DFT results

At the r2SCAN+rVV10 level, Cu2InTe3 (#9) shows an average net Bader charge per Cu atom of 0.22 e, an average net Bader charge per In atom of 0.77 e and an average net Bader charge per Te atom of -0.40 e. According to DFT-r2SCAN, PrRuSi (#129) has an average net Bader charge per Pr atom of 1.29 e, an average net Bader charge per Ru atom of -1.01 e and an average net Bader charge per Si atom of -0.28 e. At the DFT-r2SCAN level, ZrTaC (#59) shows an average net Bader charge per Zr atom of 1.01 e, an average net Bader charge per Ta atom of 1.16 e and an average net Bader charge per C atom of -2.17 e. According to DFT-r2SCAN, Sc5Mg4Ag (#123) has an average net Bader charge per Sc atom of 1.05 e, an average net Bader charge per Mg atom of -0.78 e and an average net Bader charge per Ag atom of -2.10 e. At the DFT-r2SCAN level, NaPdPu2S4 (#63) shows an average net Bader charge per Na atom of 0.89 e, an average net Bader charge per Pd atom of 0.00 e, an average net Bader charge per Pu atom of 1.81 e and an average net Bader charge per S atom of -1.13 e. At the DFT-r2SCAN level, Be2(BO3)I (R-3c) shows an average net Bader charge per Be atom of 1.75 e, an average net Bader charge per B atom of 2.44 e, an average net Bader charge per O atom of -1.72 e and an average net Bader charge per I atom of -0.79 e. According to DFT-r2SCAN, MoCrRh2 (I4/mmm) has an average net Bader charge per Mo atom of 0.67 e, an average net Bader charge per Cr atom of 0.79 e and an average net Bader charge per Rh atom of -0.73 e. At the DFT-r2SCAN level, Ti2PSe (#160) shows an average net Bader charge per Ti atom of 1.46 e, an average net Bader charge per P atom of -1.71 e and an average net Bader charge per Se atom of -1.21 e. At the r2SCAN+rVV10 level, CsAg2BrCl2 (P21/m) shows an average net Bader charge per Cs atom of 0.87 e, an average net Bader charge per Ag atom of 0.47 e, an average net Bader charge per Br atom of -0.49 e and an average net Bader charge per Cl atom of -0.66 e. According to r2SCAN+U, Ca3EuV4O12 (Pm) has an average net Bader charge per Ca atom of 1.61 e, an average net Bader charge per Eu atom of 1.91 e, an average net Bader charge per V atom of 2.17 e and an average net Bader charge per O atom of -1.29 e. According to r2SCAN+rVV10, Ba6Bi3P (P21/c) has an average net Bader charge per Ba atom of 1.26 e, an average net Bader charge per Bi atom of -1.87 e and an average net Bader charge per P atom of -1.95 e. At the DFT-r2SCAN level, orthorhombic silver sulfate shows an average net Bader charge per Ag atom of 0.75 e, an average net Bader charge per S atom of 4.03 e and an average net Bader charge per O atom of -1.38 e.